DFT results

cubic Al2 Mn1 V1 [F$\bar{4}$3m, #216] / r2SCAN / μ$_{0M}$: 0.054 T / spin polarization at the Fermi level: -62 %
vertical PtTe$_2$/WSe$_2$ heterostructure of monolayers / r2SCAN+rVV10 with HSE06 band edges (remark: this method failed a lab check: barrier for holes) / hole barrier from WSe$_2$ into PtTe$_2$: -0.651 eV
wurtzite LaN [P63mc] / r2SCAN / electron band mass: 0.45 m0
orthorhombic C1 Li1 N1 [Pnma, #62] / r2SCAN / energy above the ground-state hull: 308 meV atom⁻¹ / cohesive energy per atom: 4.99 eV atom⁻¹ / ρ: 1.05 g/cc [measured: density = 1.0755 g/cm³ (orthorhombic)]
trigonal Co2 Ga3 (10$\bar{1}$0) surface [P$\bar{3}$m1, #164] / r2SCAN / surface energy σ: 1.43 J m⁻²
monoclinic Bi1 O4 Te1 [C2/c, #15] / HSE06 / calculated E$_g$ (with SOC): 0.00 eV
monoclinic Mg2 Y3 Zn2 [C2/m, #12] / r2SCAN / elastic modulus c$_{46}$: 2.3 GPa
rhombohedral TlBiS$_2$(0001) grown on hexagonal MoTe$_2$(0001) / r2SCAN+rVV10 with HSE06 band edges / hole barrier from TlBiS$_2$ into MoTe$_2$: 0.840 eV / electron barrier from MoTe$_2$ into TlBiS$_2$: 0.0284 eV
triclinic Ga3 W2 [P$\bar{1}$, #2] / r2SCAN / heat of formation: 0.16 eV atom⁻¹
tetragonal spinel LiZnNbO4 [P4322] / r2SCAN / heat of formation: -2.47 eV atom⁻¹
La3Y2In3 [Immm] / r2SCAN / mean atomic volume: 31.7 A^3/atom
TaVO4 [I41md], temperature: 300 / Boltzmann equation in the hybrid HSE06 / average phonon broadening relative to mode frequency at room temperature from the BTE with the HSE06 hybrid functional: 1.64 % / coherence (tunnelling) conductivity normalised to total κ$_L$ at room temperature (HSE06 + BTE): 4.12 %
monoclinic Ag1 Pt2 S4 [P2/m, #10] / HSE06 with spin–orbit coupling / relaxation-time-normalized electrical conductivity of the undoped crystal along its most conductive axis at 600 K: 0.00013 ×10¹⁸ per Ω m s / relaxation-time-normalized electrical conductivity of the undoped crystal along its most conductive axis at 900 K: 0.0090 ×10¹⁸ per Ω m s / undoped σ/τ along the second-best conducting axis at 600 K: 0.00011 ×10¹⁸ per Ω m s / undoped σ/τ along the second-best conducting axis at 900 K: 0.0079 ×10¹⁸ per Ω m s / undoped σ/τ along the least conducting axis at 600 K: 0.00011 ×10¹⁸ per Ω m s / undoped σ/τ along the least conducting axis at 900 K: 0.0076 ×10¹⁸ per Ω m s
monoclinic ordered MoSe$_{1.5}$Te$_{0.5}$ [P2/m, #10], 2D form, 1 monolayer / r2SCAN+D3(BJ) / cleavage energy: 0.44 J m⁻²
tetragonal Ir1 O6 Ta1 Zn1 [P4$_2$nm, #102] / r2SCAN shifted to the HSE06 gap / calculated absorption edge offset above E$_g$: 0.06 eV / direct absorption edge (α = 10 μm⁻¹): 1.62 eV / α$_{dir}$(589 nm): 16 per μm / limiting efficiency of a 0.5-micrometre-thick solar cell based on the direct absorption spectrum: 29.3 %
orthorhombic Co1 N4 Ti6 (130) surface [Cmcm, #63] / r2SCAN / workfunction: 3.60 eV
orthorhombic Ba1 Ge1 Ni1 [Pnma, #62] / r2SCAN / ħω_p (intraband, unscreened): 1.87 eV / minimum unscreened ħω_p over polarizations: 1.34 eV / lowest plasmon energy: 10.64 eV / solar-weighted absorptance of an optically thick sample: 52 % / luminous transmittance T$_{lum}$ for a 10 nm thin film: 44 % / spectral width of the indefinite-permittivity range: 0.00 eV
MgZn4O5 [C2/m] / rigid-ion Morse (force field) / bulk elastic modulus: 186 GPa
Fe3CoP2 [Pmc21] / r2SCAN / calculated band gap: 0.00 eV
orthorhombic SiB$_3$(010) with a hexagonal LaGa$_2$(10$\bar{1}$1) overlayer / r2SCAN+rVV10 with HSE06 band edges (remark: this method failed a lab check: a barrier's change between two metals on one substrate) / n-SBH: 0.75 eV / p-SBH: 1.44 eV
titanium-oxygen glass (33.3 at.% Ti and 66.7 at.% O), $\mathrm{Mo_{Ti}}$ defect, averaged over sites / HSE06 (remark: this method failed its lab check; a learned potential made the glass) / (2+/+) double donor level above the valence band: 2.80 eV / (2+/+) double donor level below the conduction band: 1.44 eV / (+/0) donor level above the valence band: 3.29 eV / (+/0) donor level below the conduction band: 0.95 eV / (0/-) acceptor level above the valence band: 3.71 eV / (0/-) acceptor level below the conduction band: 0.53 eV
In2USe3 [C2/m] / r2SCAN+rVV10 / μ$_{0M}$: 0.14 T / spin polarization at the Fermi level: 66 %
orthorhombic B2 Fe1 Ta1 [Pnma, #62] / r2SCAN with spin–orbit coupling / orbital magnetic moment of tantalum with spins along the b axis: -0.005 μ_B / orbital magnetic moment of iron with spins along the b axis: 0.081 μ_B / orbital magnetic moment of iron with spins along the a axis: 0.067 μ_B
orthorhombic Al3 Au2 Hf2 Pt1 Zr1 [Amm2, #38] / r2SCAN / 5d-projected local density of states at the Fermi level per eV per hafnium atom: 0.49 / 4d-projected local density of states at the Fermi level per eV per zirconium atom: 0.57 / 5d-projected local density of states at the Fermi level per eV per platinum atom: 0.10 / 5d-projected local density of states at the Fermi level per eV per gold atom: 0.080 / 3p-projected local density of states at the Fermi level per eV per aluminum atom: 0.19
monoclinic ordered Ga$_{0.25}$Al$_{0.75}$P$_{0.75}$As$_{0.25}$ [Pm, #6], $\mathrm{Al_{P}}^{×}$ defect (next to 3 Al and 1 Ga), 32-atom supercell / HSEsol (remark: doubtful: the moment doesn't fit the electron count, so bands are partly filled on this k-mesh) / calculated largest energy gap near the Fermi level: 0.249 eV / calculated electronic gap between occupied and empty levels: 0.000 eV / net magnetic moment of the simulation cell (spin only): 1 μ_B / largest atomic spin magnetic moment: 0.115 μ_B
GaAlN2 [R3m], +1% biaxial strain in the (10-10) plane / r2SCAN / strain along the (10$\bar{1}$0) plane normal: -0.599 %
BaCO3 [Pmmn] / r2SCAN shifted to the HSE06 gap / direct absorption edge (α = 1 μm⁻¹): 6.77 eV / calculated absorption edge offset above E$_g$: 0.30 eV / direct absorption edge (α = 10 μm⁻¹): 7.22 eV / α$_{dir}$(589 nm): 0.00 per μm / limiting efficiency of a 0.5-micrometre-thick solar cell based on the direct absorption spectrum: 0.0 %
orthorhombic ordered Sr$_{0.5}$Ca$_{0.5}$Ag [Amm2, #38] / PBEsol / lowest q = 0 optical phonon frequency ν$_{opt}$ (minus sign if imaginary): 75.49 cm-1 / e-ph coupling constant: 0.213 / electron mean free path λ (300 K): 14.23 nm
hexagonal B1 Ce1 Ni4 [P6/mmm, #191] / r2SCAN / occupation n_2p per B atom: 2.6 / occupied B 2p band center relative to the Fermi level: -4.38 eV
NaCl-type ScS / r2SCAN / bulk elastic modulus: 106 GPa
silicon boron calcium barium oxynitride glass (Si$_{0.59}$B$_{0.3}$Ca$_{0.06}$Ba$_{0.05}$O$_{1.539}$N$_{0.134}$) / r2SCAN (remark: a learned potential made the glass) / low-frequency dielectric constant: 5.928
tetragonal Cd1 N2 Si1 [I$\bar{4}$2d, #122], +2.4% (001) biaxial strain, out-of-plane dimension fixed / r2SCAN (remark: without LO-TO splitting) / top zone-centre optical mode: 876 cm-1